Simulation summary

According to r2SCAN, harmonic, hexagonal Zr5Sb4 [P63/mcm] has an ω_upper/ω_lower of the lowest phonon gap (r2SCAN, 1 if none) of 1, a zero-point vibrational energy (ZPVE) from the r2SCAN meta-GGA of 25.9 meV/atom and a vibrational entropy S_vib at 298 K (r2SCAN) of 333.9 J/(mol K).
At the DFT-r2SCAN level, rhombohedral Cu3Pd3Se8 [R-3m] shows a distance to the convex hull of 24 meV/atom, a cohesion energy of 3.42 eV/atom, an electronic density of states at the Fermi level N(EF) of 0.60 per eV per atom, a γ_bare of 19.7 mJ/(mol K²) and a ρ of 6.73 g/cc.
At the DFT-r2SCAN level, tetragonal Ni6AsTe2 [I4mm] shows a distance to the convex hull of 53 meV/atom, a cohesion energy of 4.05 eV/atom, an electronic density of states at the Fermi level N(EF) of 0.60 per eV per atom, a γ_bare of 12.78 mJ/(mol K²), a ρ of 8.67 g/cc and a formation energy per atom including spin-orbit coupling of -0.117 eV/atom.
According to DFT-r2SCAN, hexagonal Co3Pd [P63/mmc] has a distance to the convex hull of 24 meV/atom, a cohesion energy of 4.56 eV/atom, an electronic density of states at the Fermi level N(EF) of 0.44 per eV per atom, a γ_bare of 4.20 mJ/(mol K²) and a ρ of 9.89 g/cc.
According to r2SCAN+rVV10, tetragonal Ag2BiSbTe4 [I-4m2] has a distance to the convex hull of 57 meV/atom, a cohesion energy of 2.81 eV/atom, an electronic density of states at the Fermi level N(EF) of 0.22 per eV per atom, a γ_bare of 4.16 mJ/(mol K²), a ρ of 7.70 g/cc and a formation energy per atom including spin-orbit coupling of -0.080 eV/atom.
According to DFT-r2SCAN, tetragonal La2FePd3As4 [P-4m2] has a distance to the convex hull of 47 meV/atom, a cohesion energy of 4.54 eV/atom, an electronic density of states at the Fermi level N(EF) of 0.49 per eV per atom, a γ_bare of 11.6 mJ/(mol K²) and a ρ of 8.13 g/cc.
At the r2SCAN+rVV10 level, orthorhombic HfSbTe [Immm] shows a distance to the convex hull of 0.0 meV/atom, a cohesion energy of 4.76 eV/atom, an electronic density of states at the Fermi level N(EF) of 0.15 per eV per atom, a γ_bare of 1.05 mJ/(mol K²), a ρ of 9.45 g/cc and a formation energy per atom including spin-orbit coupling of -0.760 eV/atom.
According to r2SCAN+rVV10, tetragonal YScSb [I4/mmm] has a distance to the convex hull of 22 meV/atom, a cohesion energy of 4.79 eV/atom, an electronic density of states at the Fermi level N(EF) of 0.85 per eV per atom, a γ_bare of 5.97 mJ/(mol K²), a ρ of 5.52 g/cc and a formation energy per atom including spin-orbit coupling of -1.007 eV/atom.
According to PBEsol+DMFT, orthorhombic Pd5Ni4 [Immm] has an electronic specific heat coefficient Cel/T of 141.21 mJ/(mol K²).
According to PBEsol+DMFT, hexagonal VSe2 [P63/mmc] (lattice fixed to that of VS2) has an electronic specific heat coefficient Cel/T of 12.522 mJ/(mol K²).
At the DFT-r2SCAN level, La5Sn11 [Immm] shows a distance to the convex hull of 24 meV/atom, a cohesion energy of 4.14 eV/atom, an electronic density of states at the Fermi level N(EF) of 0.47 per eV per atom, a γ_bare of 17.6 mJ/(mol K²), a ρ of 7.02 g/cc and a formation energy per atom including spin-orbit coupling of -0.669 eV/atom.
According to DFT-r2SCAN, monoclinic La3Ni4Ga7 [C2/m] has a distance to the convex hull of 89 meV/atom, a cohesion energy of 4.15 eV/atom, an electronic density of states at the Fermi level N(EF) of 0.55 per eV per atom, a γ_bare of 18.3 mJ/(mol K²) and a ρ of 7.44 g/cc.
According to r2SCAN+rVV10, amorphous Sb29Se71 has a S_vib(300 K) of 5.41 k_B per atom and a ZPE of 22.2 meV/atom.
At the DFT-r2SCAN level, Ca2AgRuO6 [R3] shows a vibrational entropy at 50 K of 15 J/(mol K), a vibrational entropy at 100 K of 54 J/(mol K), a vibrational entropy at 200 K of 142 J/(mol K), a vibrational entropy at 298 K of 216 J/(mol K), a vibrational entropy at 600 K of 371 J/(mol K) and a vibrational entropy at 1000 K of 494 J/(mol K).
At the DFT-r2SCAN level, orthorhombic Mg3Rh3Zn [Cmmm] shows a distance to the convex hull of 45 meV/atom, a cohesion energy of 3.70 eV/atom, an electronic density of states at the Fermi level N(EF) of 0.38 per eV per atom, a γ_bare of 6.30 mJ/(mol K²) and a ρ of 6.56 g/cc.
According to PBEsol+DMFT, Mo6Ge2P [P-62m] has an electronic specific heat coefficient Cel/T of 18.558 mJ/(mol K²).